DFT results

| compound | symmetry | functional | volume of the conventional unit cell (hexagonal axes, Z = 3) [Å³] |
|---|---|---|---|
| Ge₄Ir₂Pt | R3̄m | MACE-MPA-0 (machine-learned potential) | 362.8 |